DFT results

With r²SCAN+rVV10, we obtain for C14H14AgClN4O6 (C2/c) a shear elastic modulus of 13.0 GPa, a modulus of elasticity of 33.1 GPa, a negative ratio of transverse to axial strain of 0.27, a crystal density of 2.10 g cm⁻³, a bulk modulus of 18.4 GPa and a universal anisotropic index of 3.4.